{"formula": "ZrPtBa₃Se₄S₂", "sg": "Cc, no. 9", "case": "Na_Ba defect", "xc": "r2SCAN, against HSE06's band edges", "depth of the donor charge transition level from the CBM [eV]": 1.99, "acceptor ionization energy [eV]": 0.37, "ionization energy of the deepest defect level, measured from the nearer band edge [eV]": 0.37, "defect PL peak position [eV]": 1.45, "defect capture barrier E_b (classical) [eV]": 1.21}
{"formula": "MnScGe", "sg": "P-62m, no. 189", "case": "dilute Ga dopant", "xc": "r2SCAN meta-GGA", "remark": "it replaces Ge; with a chemical potential of -1.44 eV for the replaced atom", "solution energy relative to the elemental solute [eV]": -1.14}
{"formula": "magnesium gallium selenide", "sg": "R3m, no. 160", "xc": "LAK", "remark": "doubtful: it includes the strain energy of another functional's geometry", "ΔE_f [eV atom⁻¹]": -0.7}
{"formula": "Ba8Ge2Si", "sg": "C2/m", "xc": "r2SCAN meta-GGA", "ΔE_hull [meV per atom]": 78, "cohesive energy [eV atom⁻¹]": 3.00, "theoretical density [g cm⁻³]": 4.53}
{"formula": "Ag3Zn", "sg": "Pmmn", "xc": "r2SCAN meta-GGA", "interband part of Im ε(ω) at a photon energy of 0.5 eV": 24, "interband part of Im ε(ω) at a photon energy of 0.75 eV": 21, "interband part of Im ε(ω) at a photon energy of 1 eV": 32, "interband part of Im ε(ω) at a photon energy of 1.25 eV": 21, "interband part of Im ε(ω) at a photon energy of 1.5 eV": 11, "interband part of Im ε(ω) at a photon energy of 2 eV": 3.3}
{"formula": "SrMg2As2", "sg": "P-3m1", "xc": "G0W0 with the Wannier-Mott model (from r2SCAN)", "remark": "estimated for the indirect exciton, with the direct one at 2.69 eV, and with the binding by the Wannier-Mott model", "theoretical G0W0+BSE optical gap [eV]": 2.41}
{"formula": "SnMg₂SiN₄", "sg": "I-42m, no. 121", "case": "at 10 GPa", "xc": "GGA-PBEsol", "wavenumber of the lowest-lying optical phonon at the Brillouin zone centre (negative if imaginary) [1/cm]": 197.8, "average lattice thermal conductivity at 300 K [W/(m·K)]": 53.16, "κ_ph(300 K) perpendicular to the c axis [W/(m·K)]": 57.51, "κ_ph ∥ c at 300 K [W/(m·K)]": 44.45, "mean κ_lat of the monoisotopic crystal at T = 300 K [W/(m·K)]": 59.44}
{"formula": "SrIr2Sn2", "sg": "I4/mmm", "xc": "r2SCAN meta-GGA", "electric field gradient (EFG) V_zz at strontium nuclei [×10²¹ V/m²]": 7.87, "(V_xx − V_yy)/V_zz at the Sr site": 0.00, "absolute value of the nuclear quadrupole coupling constant of strontium [MHz]": 58.0, "maximum strontium nuclear quadrupole resonance (NQR) frequency [MHz]": 9.67, "electric field gradient (EFG) V_zz at tin nuclei [×10²¹ V/m²]": -2.93, "(V_xx − V_yy)/V_zz at the Sn site": 0.00}
{"formula": "Bi₂Se₂Cl₇", "sg": "P4/n, no. 85", "xc": "r2SCAN+rVV10", "bulk modulus (K) [GPa]": 24.7}
{"formula": "Cr5Si3", "sg": "I4/mcm", "xc": "r2SCAN meta-GGA", "abs. cross section per particle volume (small sphere in water, 400–700 nm) [μm²/μm³]": 12, "abs. cross section per particle volume (small sphere in water, 700–1350 nm) [μm²/μm³]": 3.5}
{"formula": "palladium silicide", "sg": "Pnma, no. 62", "xc": "r2SCAN meta-GGA", "electron-phonon resistivity at 300 K [μΩ cm]": 18, "measured": "Pd2Si (P-62m): resistivity 30 μΩ cm"}
{"formula": "tetragonal SnO₂(110)/tetragonal AgInSe₂(101) interface", "xc": "r2SCAN+rVV10", "interface separation energy [J m⁻²]": 1.08, "shortest film–substrate distance [Å]": 2.19, "interface dipole potential step ΔV [eV]": 0.356}
{"formula": "CuAl2O4", "sg": "Fd-3m", "case": "neutral O vacancy, 28-atom cell", "xc": "GGA-PBEsol", "DOS within ~0.4 eV of E_F [states/eV per atom]": 0.454, "near-E_F spin polarization [%]": -61.29, "total spin moment per cell [μ_B]": 2, "maximum atom-resolved spin moment [μ_B]": 0.446}
{"formula": "CuBa₂", "sg": "I4/mmm, no. 139", "xc": "r2SCAN+rVV10", "bare intraband plasma frequency ħω_p [eV]": 3.35, "minimum unscreened plasma energy over polarizations [eV]": 3.03, "first (lowest) plasmon energy [eV]": 7.56, "−Re(ε)/Im(ε) at a wavelength of 633 nm": 0.53, "solar absorptance of an opaque sample [%]": 45, "luminous transmittance of a 10 nm thick film [%]": 52}
{"formula": "In₄Ba₃O₉", "sg": "R-3, no. 148", "xc": "r2SCAN meta-GGA", "lattice constant a [Å]": 5.913, "lattice parameter c [Å]": 24.46, "theoretical density [g cm⁻³]": 6.829, "nearest-neighbor distance averaged over all atoms [Å]": 2.265}
{"formula": "Cu2F5", "sg": "P-1", "xc": "r2SCAN meta-GGA", "electron effective mass m* [m0]": 3.20}